Calculated properties

Calculations on Gd(OH)S·H2O (space group Cm) with r2SCAN+rVV10 yield a unit-cell volume of 170.5 Å³ and a number of formula units Z of 2. Calculations on Mg4Ag3Al (space group P4/mmm) with SevenNet-l3i5 (machine-learned potential) (remark: doubtful: it relaxed to a cell whose proportions differ from the given one's by over 8%) yield a unit cell volume of 149.7 Å³, a number of atoms in the cell of 8 and a volume per atom of 18.71 Å³. With GFN1-xTB (tight binding), we obtain for Sn2GeSi (space group P-4m2) a volume of the unit cell of 111.7 Å³, a number of formula units Z of 1 and a volume per atom of 27.93 Å³. With r²SCAN, we obtain for Cr4SiSe8 (space group F-43m) a unit cell volume (52 atoms) of 1129 Å³. Calculations on Ti2AuAg (space group Pmma) with PET-OMAD-S (machine-learned potential) yield a cell volume of 131.0 Å³, a number of atoms in the cell of 8 and a volume per atom of 16.38 Å³. With PET-OMat-S (machine-learned potential), we obtain for GaAl2N2P (space group P21) a volume of the unit cell of 163.6 Å³, a number of formula units Z of 2 and a volume per atom of 13.63 Å³. With rVV10, we obtain for NiMnO2F2 (space group Cmmm) (remark: not the ground state) a unit cell volume (12 atoms) of 129.0 Å³. With r²SCAN, we obtain for HfAlC2 (space group P4/mmm) a unit cell volume of 45.98 Å³ and a number of atoms in the cell of 4. Calculations on RbPt2Cd3 (space group Cmcm) with r²SCAN yield a unit cell volume of 588.7 Å³ and a number of atoms in the cell of 24. With HSE06+D3, we obtain for C10H4O2Se4 (space group P-1) a volume of the conventional unit cell of 588.9 Å³, a number of formula units Z of 2 and a volume per atom of 14.72 Å³. Calculations on Sr3SiO5 (space group I4/mcm) with r²SCAN yield a volume of the unit cell of 510.1 Å³ and a number of atoms in the cell of 36. With PET-OMat-S (machine-learned potential), we obtain for AgNi8CuSn2 (space group P3m1) a cell volume V of 155.3 Å³ and a number of atoms in the cell of 12. With r2SCAN+rVV10, we obtain for Cs2CaZnAs2 (space group Ibam) a cell volume (24 atoms) of 758.9 Å³ and a volume per atom of 31.62 Å³. Calculations on RbKBi2O4 (space group C2) with PBE+D4 yield a unit cell volume of 328.8 Å³ and a number of formula units Z of 2. With HSE06+D3, we obtain for Sb3PTe6 (space group P21/m) a unit-cell volume of 609.4 Å³, a number of formula units Z of 2 and a volume per atom of 30.47 Å³. Calculations on Ti5Ir4Zn (space group P4/mmm) with r²SCAN yield a volume of the conventional unit cell of 149.8 Å³, a number of formula units Z of 1 and a volume per atom of 14.98 Å³. With r2SCAN+rVV10, we obtain for KTlZnBr4 (space group P21/m) a unit-cell volume (14 atoms) of 446.6 Å³ and a volume per atom of 31.90 Å³. Calculations on K8OI3Cl3 (space group R-3m) with r2SCAN+rVV10 yield a conventional cell volume (hexagonal axes, Z = 3) of 1672 Å³. Calculations on Al3N2P (space group P3m1) with PET-OMat-S (machine-learned potential) yield a volume of the unit cell (Z = 2) of 160.8 Å³. Calculations on SnGe4C (space group C2) with revPBE yield a cell volume V of 526.5 Å³ and a number of formula units Z of 4. Calculations on BaSrCa4La2Ni2 (space group I4/mmm) with optB86b-vdW yield a unit cell volume of 708.2 Å³, a number of atoms in the cell of 20 and a volume per atom of 35.41 Å³. With LDA, we obtain for V2N (space group P42/mnm) a volume of the conventional unit cell (Z = 2) of 60.95 Å³. With SevenNet-l3i5 (machine-learned potential), we obtain for Pb2AsTaS6 (space group C2/m) a volume of the unit cell (20 atoms) of 470.3 Å³. Calculations on Cu2Al2Te3Se (space group Pmn21) with r2SCAN+rVV10 yield a unit cell volume of 408.0 Å³, a number of atoms in the cell of 16 and a volume per atom of 25.50 Å³. Calculations on Mg2ScBiO6 (space group R3) with HSEsol yield a unit cell volume (hexagonal axes) of 337.0 Å³, a number of atoms in the cell of 30 and a volume per atom of 11.23 Å³. With PBEsol, we obtain for TiSnS3Se (space group C2/m) a cell volume (24 atoms) of 523.7 Å³. Calculations on hexagonal YPdAl with r²SCAN yield a unit cell volume (9 atoms) of 178.8 Å³ and a volume per atom of 19.87 Å³. With r²SCAN, we obtain for WC-type VC a volume of the conventional unit cell (Z = 1) of 18.59 Å³. With PBEsol, we obtain for Au2InAlSSe3 (space group P1) a unit cell volume of 192.4 Å³, a number of formula units Z of 1 and a volume per atom of 24.05 Å³. With r²SCAN, we obtain for HfCo2PdSi4 (space group Pm) a cell volume (8 atoms) of 108.8 Å³. Calculations on La3YZn3Ga (space group R3m) with r²SCAN yield a volume of the conventional unit cell (hexagonal axes) of 613.5 Å³, a number of atoms in the cell of 24 and a volume per atom of 25.56 Å³. Calculations on Pd16SbPI2 (space group I-4) with PBE yield a cell volume V (Z = 2) of 686.7 Å³ and a volume per atom of 17.17 Å³.